Calculated properties

Formula  Case  Theory  Remark  1σ site-to-site variation in the vertical trap level above EV, charge state change +2 to +1 [eV]  1σ site-to-site variation in the vertical trap level above EV, charge state change 0 to -1 [eV]
Y–O glass (40 at.% Y and 60 at.% O)  Ta-on-Y substitution  DFT-HSE06  this method missed its lab check; a learned potential made the glass; only 2 of 5 sites gave a value  0.15  0.01